First-principles data

With PBEsol, we obtain for orthorhombic LaPtGa<sub>2</sub> in Cmcm, no. 63 a cell volume (Z = 4) of 331.9 Å³. Calculations on D03 Fe<sub>3</sub>Co in Fm-3m, no. 225 with PBEsol yield a cell volume (Z = 4) of 175.7 Å³. With r²SCAN, we obtain for orthorhombic Pd<sub>4</sub>P in Cmmm, no. 65 a cell volume of 150.3 Å³, a number of atoms in the cell of 10 and a volume per atom of 15.03 Å³. With PBEsol, we obtain for trigonal CdHg<sub>5</sub>S<sub>2</sub>Te<sub>4</sub> in P3m1, no. 156 a cell volume (Z = 1) of 375.0 Å³ and a volume per atom of 31.25 Å³. Calculations on monoclinic Ag<sub>2</sub>Sb<sub>2</sub>SeS<sub>5</sub> in Cm, no. 8 with PBEsol yield a cell volume of 428.3 Å³, a number of formula units Z of 2 and a volume per atom of 21.41 Å³. With MACE-MPA-0 (machine-learned potential), we obtain for orthorhombic ZrTiGe<sub>2</sub> in Pmmn, no. 59 a cell volume of 141.8 Å³ and a number of formula units Z of 2. Calculations on Sn3SiGe in R3m with PET-OMAD-S (machine-learned potential) yield a cell volume (hexagonal axes, 30 atoms) of 870.8 Å³. With PBEsol, we obtain for monoclinic Li<sub>2</sub>MgCd<sub>3</sub>Sc<sub>2</sub>Te<sub>8</sub> in C2, no. 5 a cell volume of 1064 Å³ and a number of formula units Z of 2. With r²SCANh, we obtain for InGa3PAs3 in R3m a cell volume (hexagonal axes) of 560.2 Å³, a number of atoms in the cell of 24 and a volume per atom of 23.34 Å³. With HSE06, we obtain for tetragonal K<sub>4</sub>WO<sub>5</sub> in I4, no. 79 a cell volume of 361.8 Å³ and a number of atoms in the cell of 20. With HSE06, we obtain for orthorhombic CeSi in Pnma, no. 62 a cell volume of 197.4 Å³ and a number of formula units Z of 4. With revTPSS, we obtain for Mg3O2Te in P-3m1 a cell volume (6 atoms) of 86.72 Å³ and a volume per atom of 14.45 Å³. Calculations on triclinic Pb<sub>2</sub>V<sub>2</sub>O<sub>5</sub>(SeO<sub>3</sub>)<sub>2</sub> in P-1, no. 2 with SCAN yield a cell volume (Z = 2) of 476.0 Å³. Calculations on monoclinic InGa<sub>5</sub>Al<sub>2</sub>N<sub>2</sub>P<sub>6</sub> in Cm, no. 8 with PET-OMAD-S (machine-learned potential) yield a cell volume of 592.7 Å³, a number of formula units Z of 2 and a volume per atom of 18.52 Å³. Calculations on tetragonal U<sub>2</sub>IrC<sub>2</sub> in I4/mmm, no. 139 with r²SCAN yield a cell volume of 152.8 Å³, a number of atoms in the cell of 10 and a volume per atom of 15.28 Å³. Calculations on orthorhombic Ba<sub>2</sub>CaMn<sub>3</sub>O<sub>9</sub> in Cmm2, no. 35 with PBE+U yield a cell volume (30 atoms) of 378.3 Å³ and a volume per atom of 12.61 Å³. Calculations on body-centered cubic Ag<sub>3</sub>PO<sub>4</sub> with optB86b-vdW yield a cell volume of 219.0 Å³ and a number of atoms in the cell of 16. With PET-OMAD-S (machine-learned potential), we obtain for monoclinic WSe<sub>3</sub> in C2/m, no. 12 a cell volume (Z = 4) of 355.7 Å³. Calculations on monoclinic Zr<sub>3</sub>Ti<sub>6</sub>CN<sub>2</sub> in C2/m, no. 12 with HSE06 yield a cell volume of 365.4 Å³ and a number of atoms in the cell of 24. With r²SCAN, we obtain for tetragonal Cr<sub>2</sub>Mn<sub>3</sub>Al in P4/mmm, no. 123 a cell volume (6 atoms) of 67.31 Å³. With mBEEF, we obtain for cubic Sc<sub>3</sub>AlO in Pm-3m, no. 221 a cell volume (Z = 1) of 85.01 Å³. With r²SCAN, we obtain for hexagonal SnCu in P6/mmm, no. 191 a cell volume (6 atoms) of 114.7 Å³. Calculations on orthorhombic AgHg<sub>3</sub> in Cmcm, no. 63 with r²SCAN yield a cell volume of 378.4 Å³, a number of formula units Z of 4 and a volume per atom of 23.65 Å³. Calculations on BaSnO2 in P4mm with rev-vdW-DF2 yield a cell volume of 73.92 Å³, a number of atoms in the cell of 4 and a volume per atom of 18.48 Å³.